Computed values

Calculations on B-Ta₂O₅(0 0 1) surface (outermost layer O, subsurface O, from the bulk band edges) with DFT-HSE06 yield a valence band maximum below the vacuum level of 9.05 eV. With HISS, we obtain for the (11-20) surface of LaMnSbO6 in P312 (10.2 Å film) a valence band maximum below the vacuum level of 8.32 eV. Calculations on Ba₂V₂O₇(0 1 0) surface in P1̄ (outermost layer O, subsurface VO, from the bulk band edges) with DFT-HSE06 yield a valence band maximum below the vacuum level of 7.90 eV. With DFT-HSE06, we obtain for monoclinic Li₃TiF₆(3 1 0) surface (outermost layer Li, subsurface Li₂F₃, 3 F, Li and LiF₂, from the bulk band edges) a valence band maximum below the vacuum level of 5.53 eV. With DFT-r2SCAN, we obtain for orthorhombic LaInO₃(0 0 1) surface (outermost layer O, subsurface 2 O and La, from the bulk band edges) a valence band maximum below the vacuum level of 5.58 eV. Calculations on the (001) surface of Lu2ZnO4 in C2/m (ending in O over Lu, from the bulk band edges) with DFT-r2SCAN yield a valence band maximum below the vacuum level of 6.38 eV. With DFT-HSE06, we obtain for KSi₂P₃(1 1 1̄) surface in C2/c (outermost layer Si, subsurface 2 P and 2 P, from the bulk band edges) a valence band maximum below the vacuum level of 5.35 eV. Calculations on the (001) surface of Ag2Cu(NO3)4 in P-1 (ending in O (out of NO) over O (out of NO), half a plane of O, N (out of NO), N, 2 O, Ag, Cu, Ag, 2 O, N, NO, 4 O, NO, O, NO and O, from the bulk band edges) with DFT-HSE06 yield a valence band maximum below the vacuum level of 8.66 eV. With r2SCAN+rVV10, we obtain for the (11-20) surface of SnGe7Te8 in R3m (ending in Ge4Te4 over SnGe3Te4, from the bulk band edges) a valence band maximum below the vacuum level of 4.54 eV. Calculations on stillwellite-type BaBAsO₅(101̄0) surface (outermost layer O, subsurface O and BaAs, from the bulk band edges) with DFT-HSE06 yield a valence band maximum below the vacuum level of 8.15 eV. Calculations on AuPO₄(0 0 1) surface in C2/c (outermost layer a half-occupied layer of Au, subsurface O, from the bulk band edges) with DFT-HSE06 yield a valence band maximum below the vacuum level of 7.68 eV. Calculations on the (100) surface of CdHg4S2Se3 in Imm2 (8.5 Å film) with DFT-PBEsol yield a valence band maximum below the vacuum level of 5.43 eV. With DFT-HSE06, we obtain for MgVN₂(1 1 0) surface in P2/c (outermost layer N, subsurface Mg, from the bulk band edges) a valence band maximum below the vacuum level of 4.84 eV. With r2SCAN+U, we obtain for NdFe₃(BO₃)₄(112̄3) surface in R32 (outermost layer O, subsurface 2 O, O and Nd, from the bulk band edges) (remark: 4f levels left out) a valence band maximum below the vacuum level of 6.95 eV. Calculations on CaTe(1 0 0) surface in Pm3̄m with r2SCAN+rVV10 yield a valence band maximum below the vacuum level of 5.84 eV. Calculations on α-RuP₄(0 0 1) surface in P2₁/c (outermost layer P, subsurface Ru, from the bulk band edges) with DFT-HSE06 yield a valence band maximum below the vacuum level of 5.60 eV.